Ca6ZrO8 [Fm-3m] was studied in DFT (r2SCAN), where its average volume per atom equals 14 Å^3/atom.

Within PET-OMAD-S (machine-learned potential), 2H-CuAlO2 [P63/mmc] is found to have an elastic stiffness c44 of 33.36 GPa, a Hill-averaged Poisson ratio of 0.313, a polycrystalline longitudinal elastic wave velocity v_l of 7.415 km/s, a transverse wave speed c_T in a polycrystalline solid of 3.865 km/s and a θ_D from elastic constants of 599.3 K.

Within DFT (r2SCAN), AuSiAs [Pca21] is found to have an average volume per atom of 23 Å^3/atom.

Within DFT (r2SCAN), LiCaScN2 [P3m1] is found to have an ε_∞ of 5.53.

Within r²SCAN+rVV10, CsK4Br5 [Immm] is found to have a formation energy per atom of -2.0 eV per atom.

Within PBE0, rocksalt lithium iodide ([001] axis strained by +2%, remaining dimensions unchanged) is found to have a calculated band gap of 6.0 eV. Experimentally, unstrained LiI (rock salt, Fm-3m) has a band gap of 6.1 eV (mostly low-temperature values).

Fe9MoO16 [P3m1] was studied in r²SCAN+U, where its crystallographic density D_x equals 4.98 g/cc.

Within DFT (r2SCAN), spinel cadmium indium selenide is found to have an average volume per atom of 27 Å^3/atom.